Computed values

LiCuNiF6 (space group P4_2nm, #102) by r²SCAN+U shifted to the HSE06 gap => calculated optical absorption onset relative to Eg 0.39 eV, direct absorption edge (α = 10 μm⁻¹) 2.68 eV, direct optical absorption coefficient α at λ = 589 nm 0.00 per μm, theoretical maximum power conversion efficiency of a 0.5 μm thick solar cell from direct absorption 8.3 %
Pt2ZrSe4 (space group P2_1/m, #11) by r²SCAN+rVV10 => heat of formation -0.86 eV per atom
Ca4Mg3In (space group R-3m, #166) by phonons alone in r²SCAN, at 300 K => r2SCAN electron mean free path at 300 K, including any spin-orbit correction 8.1 nm, ρph(300 K) from r2SCAN with any SOC correction 18.58 uOhm cm
ZnGa2SnAs4 (space group I-4, #82) by r²SCAN+rVV10 => density ρ 5.46 g/cc, E_hull (compound itself excluded from the hull) 3 meV atom⁻¹, atomisation energy per atom 3.27 eV per atom